half-Heusler TiFeSb; r2SCAN, Reuss's bound at 300 K; Reuss bulk modulus KR at 300 K (r2SCAN): 96.2 GPa
rocksalt calcium oxide; r2SCAN, Reuss's bound at 300 K; Reuss bulk modulus KR at 300 K (r2SCAN): 111.1 GPa [lab value: bulk modulus = 114.7 GPa (lime, single crystal, 298 K, adiabatic)]